First-principles data

Q: What does r²SCAN give for OsP4 (No. 20)?
A: The unit cell volume is 312.7 Å³, the number of formula units Z is 4 and the volume per atom is 15.64 Å³.

Q: What does PBE give for Li2TiMoO6 (R3)?
A: The cell volume V (hexagonal axes, Z = 3) is 310.9 Å³.

Q: What does PBEsol give for marrite (AgPbAsS3)?
A: The cell volume V is 536.8 Å³, the number of formula units Z is 4 and the volume per atom is 22.37 Å³.

Q: What does r2SCAN+rVV10 give for NiS2 (No. 164)?
A: The volume of the unit cell is 46.89 Å³ and the number of formula units Z is 1.

Q: What does r2SCAN+rVV10 give for Cs2WSe4 (Pnma)?
A: The unit-cell volume is 1011 Å³ and the number of formula units Z is 4.

Q: What does SevenNet-0 (machine-learned potential) give for Ru3As (No. 223)?
A: The cell volume is 113.0 Å³ and the number of formula units Z is 2.

Q: What does HSE06 give for MgZn3Se4 (No. 215)?
A: The volume of the conventional unit cell is 191.1 Å³ and the number of formula units Z is 1.

Task: estimate the r2SCAN+rVV10 result for BiGaTiS5 (P3).
Answer: unit-cell volume (Z = 8) 1427 Å³ and volume per atom 22.30 Å³

Q: What does PET-OMat-S (machine-learned potential) give for HfCoB3 (No. 63)?
A: The cell volume is 183.9 Å³, the number of atoms in the cell is 20 and the volume per atom is 9.193 Å³.

Task: estimate the r²SCAN result for Li2ZrTeO6 (No. 146).
Answer: cell volume (hexagonal axes) 320.4 Å³ and number of formula units Z 3

Task: estimate the r2SCAN+SOC result for Sn2HgBi2 (No. 127).
Answer: cell volume (Z = 2) 307.1 Å³ and volume per atom 30.71 Å³

Task: estimate the r²SCAN result for TiMoTc (No. 65).
Answer: unit-cell volume (12 atoms) 181.0 Å³

Q: What does SevenNet-l3i5 (machine-learned potential) give for MgZn3CdO5 (No. 8)?
A: The volume of the unit cell is 263.4 Å³ and the number of formula units Z is 2.

Task: estimate the r²SCAN result for NiMnS2 (No. 156).
Answer: volume of the unit cell (4 atoms) 66.16 Å³

Q: What does r2SCAN+SOC give for Cu2InAlTe4 (I-42m)?
A: The unit cell volume is 461.2 Å³ and the number of formula units Z is 2.

Task: estimate the r²SCAN result for CaBe(CO3)2 (No. 20).
Answer: unit cell volume (40 atoms) 526.8 Å³

Q: What does PBE give for NaLi2CuTiSe4 (P-42m)?
A: The cell volume V is 227.3 Å³ and the number of formula units Z is 1.

Q: What does PBEsol give for ScC (No. 167)?
A: The unit cell volume (hexagonal axes) is 451.8 Å³ and the number of atoms in the cell is 36.

Task: estimate the rev-vdW-DF2 result for Tl2SbCl (P-6m2).
Answer: unit cell volume 246.5 Å³ and number of atoms in the cell 8

Task: estimate the r²SCAN result for Ti3CuAg2Al9 (No. 146).
Answer: unit cell volume (hexagonal axes, Z = 3) 787.2 Å³

Q: What does r²SCAN give for SrLaFeRuO6 (P21)?
A: The volume of the conventional unit cell is 242.6 Å³, the number of formula units Z is 2 and the volume per atom is 12.13 Å³.

Task: estimate the r2SCAN+rVV10 result for IrCuZn4 (P4/mmm).
Answer: volume of the unit cell 96.26 Å³ and number of atoms in the cell 6

Q: What does PET-MAD-S 1.6 (machine-learned potential) give for In2Ga3NAs4 (No. 160)?
A: The volume of the unit cell (hexagonal axes) is 668.7 Å³, the number of atoms in the cell is 30 and the volume per atom is 22.29 Å³.

Task: estimate the PET-OMAD-S (machine-learned potential) result for In3NPSb (No. 8).
Answer: volume of the conventional unit cell (12 atoms) 292.9 Å³ and volume per atom 24.41 Å³